V2CoBeB6 (vanadium cobalt beryllium boride) in Amm2 by r2SCAN => magnetization M 0.00 Bohr magnetons per atom
V3Se4 (vanadium selenide) in P6_3/m by r2SCAN => V_zz(V) -3.23 ×10²¹ V/m², EFG asymmetry parameter η at the V site 0.60, magnitude of C_Q(V) 4.06 MHz, highest V NQR frequency 0.837 MHz